First-principles data

At the r2SCAN level, Cu₅O₂(AsO₄)₂ [P1̄, No. 2] (temperature: 300 K) shows a single-grain lattice thermal conductivity κ_l (a axis, 100 nm grain) of 2.4 W/mK, a single-grain lattice thermal conductivity κ_l (b axis, 100 nm grain) of 1.9 W/mK and a κ_L along c in a single 100 nm grain of 1.8 W/mK.

At the r²SCAN+rVV10 level, Sc2SnTe [I41/amd] shows an imaginary part of the dielectric constant due to interband transitions at 3 eV of 13 and an imaginary part of the dielectric constant due to interband transitions at 5 eV of 6.9.

According to r²SCAN+rVV10, Eu₃SnI₈ [R3̄m, No. 166] has a europium 5d occupation number per atom of 1.3, a europium 4f occupation number per atom of 7.0, a barycentre of the filled part of the Eu 4f band referenced to the valence band edge E_v of -0.15 eV, a tin 5s occupation number per atom of 2.0, a barycentre of the filled part of the Sn 5s band referenced to the valence band edge E_v of -7.12 eV and a tin 5p occupation number per atom of 1.6.

According to r²SCAN+rVV10, the (100) surface of Ni7Ge2Si [I4/mmm] (5.4 Å film) (remark: doubtful: it includes the strain energy of another functional's geometry) has a surface formation energy of 2.1 J m-2.

According to r²SCAN+U, rubidium hexafluorouranate(IV) [Cmcm, No. 63] has a VBM offset between the two spin channels of 3.31 eV and an opposite-spin CBM relative to the overall CBM of 0.88 eV.

At the r2SCAN level, IrSi₃As₃ [Pmn2₁, No. 31] shows a formation enthalpy of -0.3 eV/atom.

At the r2SCAN level, VRuRhAl [F4̄3m, No. 216] shows a mean Bader charge on vanadium atoms of 1.21 e, a mean Bader charge on ruthenium atoms of -1.54 e, a mean Bader charge on rhodium atoms of -1.63 e and a mean Bader charge on aluminum atoms of 1.97 e.

At the r2SCAN level, Ba2PuN3 [Cmcm] shows a volume per atom of 21 Å^3/atom.

At the LDA level, KMg4SbBi2 [P4/mmm] shows a m_e* of 0.35 m₀.

At the r2SCAN level, Ni₅PdCu₆ [Immm, No. 71] shows a mean Bader charge on nickel atoms of -0.01 e, a mean Bader charge on palladium atoms of -0.40 e and a mean Bader charge on copper atoms of 0.08 e.

According to HSE06 with spin–orbit coupling, hole transport in rocksalt yttrium phosphide has a peak relaxation-time-normalized power factor at 300 K of 2.9 ×10¹⁰ W/(m K² s), a peak relaxation-time-normalized power factor at 600 K of 11 ×10¹⁰ W/(m K² s) and a peak relaxation-time-normalized power factor at 900 K of 21 ×10¹⁰ W/(m K² s).

According to r2SCAN, Tm₆Cu₁₆Al₇ [Fm3̄m, No. 225] has an elastic constant C11 of 189 GPa, an elastic constant C12 of 67.1 GPa and an elastic constant C44 of 65.3 GPa.

According to r²SCAN+rVV10, the Cu(110)/ML GaTe contact has an unrelaxed work of separation W_sep of 0.925 J m-2, a height of the monolayer above the substrate surface of 2.454 angstrom, a contact work function of 4.447 eV and a vacuum level change (sheet-covered minus bare surface) of -0.492 eV.

According to r2SCAN, PtSbP [P2₁3, No. 198] has a bulk modulus B_0 of 147 GPa.

According to r2SCAN, LaPd₂Al₂ [I4/mmm, No. 139] has an aluminum 3p occupation number per atom of 2.1 and a centre of gravity of the occupied Al 3p states with respect to the Fermi energy of -2.52 eV.

At the r²SCAN+U level, BiMnO4 [Cmcm] shows a magnitude of the Mn quadrupole coupling constant of 6.55 MHz and a highest-frequency Mn NQR line of 1.88 MHz.

At the r2SCAN level, Na2AgAs [Cmcm] shows a sodium phonon band centre of 137 1/cm, a silver phonon band centre of 101 1/cm and an arsenic phonon band centre of 133 1/cm.

According to r2SCAN, La₂ScZn₃Ga₄ [P4̄m2, No. 115] has a rigidity modulus of 43.2 GPa, a Young modulus of 109 GPa, a Poisson's ratio ν of 0.26, a theoretical density of 6.41 g/cm³, a bulk modulus of 74.6 GPa and a universal anisotropy index A^U of 0.16.

According to r2SCAN, a Be atom occupying a Ga lattice site next to a Ca atom occupying a Ga lattice site in monoclinic gallium oxide (remark: the host may rearrange around Be_Ga–Ca_Ga(+1)) has a (1+/0) thermodynamic transition level above the valence band edge of -0.04 eV.

According to r2SCAN, Ni₃ZnGa₃ [Ia3̄d, No. 230] has a formation enthalpy of -0.4 eV/atom.

At the HSE06 level, a C atom occupying a P lattice site next to a Mg atom occupying an In lattice site in ZB indium phosphide shows a metastable (1+/0) thermodynamic transition level above the valence band edge of 0.40 eV and a metastable (1+/0) thermodynamic transition level below the conduction band edge of 0.95 eV.

According to r²SCAN+rVV10, a tetragonal CuAl₂(110)/W(110) (Im3̄m) junction has an interfacial work of separation of 4.17 J m-2, a closest atomic contact across the interface of 2.61 angstrom and a ΔΦ (film relative to the substrate) of -0.52 eV.

At the PET-OMat-S (machine-learned potential) level, CrSnO₂ [P6₃/mmc, No. 194] ((112̄0) in-plane biaxial strain of +0.75%) (remark: without LO-TO splitting) shows a highest-frequency Γ mode without LO–TO splitting of 558 1/cm.

According to r²SCAN+D3(BJ)-ATM, Ca₂O₅I [C2, No. 5] has a volume per atom of 16 Å^3/atom.